{"compound": "K3BrCl2", "space_group": "P-3m1", "method": "DFT (r2SCAN)", "calculated density [g/cm^3]": 2.27, "decomposition energy (negative if stable) [meV/atom]": 3, "cohesive energy Ec [eV per atom]": 3.23}
{"compound": "Hf2LiN3", "space_group": "P-3m1", "method": "DFT (r2SCAN)", "calculated density [g/cm^3]": 9.816, "mean nearest-neighbour (NN) spacing [angstrom]": 2.177, "unit-cell edge length a [angstrom]": 3.206, "unit-cell parameter c [angstrom]": 7.713, "⟨d⟩ from the Li site to its 6 NNs [angstrom]": 2.358}